First-principles data

At the r²SCAN level, Nb₃O₇F in Pnma shows an electron density of states mass of 1.3 m_e, an effective density of conduction states at 300 K of 3.7e+19 per cm³, a distance to the next conduction band of 0.00 eV, a hole mass of 3.2 m_e, a hole density of states mass of 5.7 m_e and an effective density of valence states at 300 K of 3.5e+20 per cm³.
According to r²SCAN, SrHf2F10 in C2/c has an electron density of states mass of 5.5 m_e, an effective density of conduction states at 300 K of 3.2e+20 per cm³, a distance to the next conduction band of 0.05 eV, a hole mass of 13 m_e, a hole density of states mass of 11 m_e and an effective density of valence states at 300 K of 8.6e+20 per cm³.
According to r²SCAN+U, MgMnO₂ in P2₁/m has an electron density of states mass of 0.35 m_e, an effective density of conduction states at 300 K of 5.2e+18 per cm³, a distance to the next conduction band of its spin of 1.08 eV, a hole mass of 4.2 m_e, a hole density of states mass of 8.6 m_e and an effective density of valence states at 300 K of 6.4e+20 per cm³.
According to r²SCAN, K₄As₂O₅ in Cm has an electron density of states mass of 2.7 m_e, an effective density of conduction states at 300 K of 1.1e+20 per cm³, a distance to the next conduction band of 0.39 eV, a hole mass of 6.1 m_e, a hole density of states mass of 4.8 m_e and an effective density of valence states at 300 K of 2.6e+20 per cm³.
At the r²SCAN level, Tl(NO₃)₂ in P1 shows an electron density of states mass of 2.7 m_e, an effective density of conduction states at 300 K of 1.1e+20 per cm³, a distance to the next conduction band of 1.24 eV, a hole mass of 8.3 m_e, a hole density of states mass of 8.6 m_e and an effective density of valence states at 300 K of 6.3e+20 per cm³.
According to r²SCAN+rVV10, β-CsPbIBr₂ has an electron density of states mass of 0.48 m_e, an effective density of conduction states at 300 K of 8.2e+18 per cm³, a distance to the next conduction band of 0.42 eV, a hole mass of 0.25 m_e, a hole density of states mass of 0.25 m_e and an effective density of valence states at 300 K of 3.2e+18 per cm³.
At the r²SCAN+rVV10 level, Rb3PuSb2Te6 in C2/m shows an electron density of states mass of 12 m_e, an effective density of conduction states at 300 K of 1e+21 per cm³, a distance to the next conduction band of its spin of 0.00 eV, a hole mass of 4.1 m_e, a hole density of states mass of 5.7 m_e and an effective density of valence states at 300 K of 3.5e+20 per cm³.
According to r²SCAN+rVV10, SrMgCdCl₆ in P-31c has an electron density of states mass of 0.52 m_e, an effective density of conduction states at 300 K of 9.5e+18 per cm³, a distance to the next conduction band of 0.40 eV, a hole mass of 7.0 m_e, a hole density of states mass of 19 m_e and an effective density of valence states at 300 K of 2e+21 per cm³.
At the r²SCAN level, Na₂BaTa₂O₇ in I4/mmm shows an electron density of states mass of 1.2 m_e, an effective density of conduction states at 300 K of 3.4e+19 per cm³, a distance to the next conduction band of 0.07 eV, a hole mass of 3.1 m_e, a hole density of states mass of 4.5 m_e and an effective density of valence states at 300 K of 2.4e+20 per cm³.
At the r²SCAN+rVV10 level, Cs₂Tl₂IrO₄ in C2/m shows an electron density of states mass of 8.5 m_e, an effective density of conduction states at 300 K of 6.3e+20 per cm³, a distance to the next conduction band of its spin of 0.00 eV, a hole mass of 1.9 m_e, a hole density of states mass of 2.4 m_e and an effective density of valence states at 300 K of 9.6e+19 per cm³.
At the r²SCAN level, A-type Lu₂O₃ shows an electron density of states mass of 0.44 m_e, an effective density of conduction states at 300 K of 7.3e+18 per cm³, a distance to the next conduction band of 1.26 eV, a hole mass of 1.3 m_e, a hole density of states mass of 1.3 m_e and an effective density of valence states at 300 K of 3.7e+19 per cm³.
At the r²SCAN level, Cs₂PtF₅ in P4/mmm shows an electron density of states mass of 4.5 m_e, an effective density of conduction states at 300 K of 2.4e+20 per cm³, a distance to the next conduction band of its spin of 0.69 eV, a hole mass of 0.38 m_e, a hole density of states mass of 4.5 m_e and an effective density of valence states at 300 K of 2.4e+20 per cm³.
At the r²SCAN level, Na2SnIr2S6 in C2/m shows an electron density of states mass of 7.3 m_e, an effective density of conduction states at 300 K of 5e+20 per cm³, a distance to the next conduction band of 0.06 eV, a hole mass of 1.5 m_e, a hole density of states mass of 2.0 m_e and an effective density of valence states at 300 K of 7.2e+19 per cm³.
At the r²SCAN+rVV10 level, Cs₂NaTlCl₄ in P2/m shows an electron density of states mass of 0.70 m_e, an effective density of conduction states at 300 K of 1.5e+19 per cm³, a distance to the next conduction band of 0.97 eV, a hole mass of 1.8 m_e, a hole density of states mass of 1.8 m_e and an effective density of valence states at 300 K of 6.2e+19 per cm³.
At the r²SCAN+rVV10 level, C₃₂H₂₀Cl₄Cu₂N₂O₈ in C2/m shows an electron density of states mass of 17 m_e, an effective density of conduction states at 300 K of 1.7e+21 per cm³, a distance to the next conduction band of its spin of 0.98 eV, a hole mass of 3.2 m_e, a hole density of states mass of 7.9 m_e and an effective density of valence states at 300 K of 5.6e+20 per cm³.
According to r²SCAN, CaSnS₃ in R-3 has an electron density of states mass of 1.6 m_e, an effective density of conduction states at 300 K of 5e+19 per cm³, a distance to the next conduction band of 0.24 eV, a hole mass of 1.5 m_e, a hole density of states mass of 6.6 m_e and an effective density of valence states at 300 K of 4.3e+20 per cm³.